Calculated properties

At the r²SCAN shifted to the HSE06 gap level, GaHo<sub>4</sub>SbS<sub>9</sub> in Aea2, orthorhombic (remark: 4f levels left out) shows a threshold energy for direct absorption of 1 per micrometer of 3.20 eV, a theoretical offset of the absorption onset above the band gap of 0.06 eV, a threshold energy for direct absorption of 10 per micrometer of 3.39 eV, an α at 589 nm (direct transitions only) of 0.00 per μm and a maximum theoretical PV efficiency for a 0.5-micrometer-thick absorber (direct absorption only) of 2.7 %. According to r²SCAN+rVV10 shifted to the HSE06 gap, C<sub>9</sub>H<sub>23</sub>N<sub>3</sub>Si in P-1, triclinic has a threshold energy for direct absorption of 1 per micrometer of 5.54 eV, a theoretical offset of the absorption onset above the band gap of 0.20 eV, a threshold energy for direct absorption of 10 per micrometer of 6.68 eV, an α at 589 nm (direct transitions only) of 0.00 per μm and a maximum theoretical PV efficiency for a 0.5-micrometer-thick absorber (direct absorption only) of 0.0 %.